{"formula": "amorphous Ga5Se81S14", "xc": "r²SCAN with HSE06's shift", "remark": "a learned potential made the glass", "refractive index at 1550 nm": 2.557}
{"formula": "melt-quenched amorphous Ge10Se57S33", "xc": "r²SCAN with HSE06's shift", "remark": "a learned potential made the glass", "refractive index at 1550 nm": 2.356}
{"formula": "melt-quenched amorphous Sn8Se81S11", "xc": "r²SCAN with HSE06's shift", "remark": "a learned potential made the glass", "refractive index at 1550 nm": 2.614}
{"formula": "amorphous Ge37Se63", "xc": "r²SCAN with HSE06's shift", "remark": "a learned potential made the glass", "refractive index at 1550 nm": 2.661}
{"formula": "melt-quenched amorphous Ge32Sb30Te19Se19", "xc": "r²SCAN with HSE06's shift", "remark": "a learned potential made the glass", "refractive index at 1550 nm": 4.751}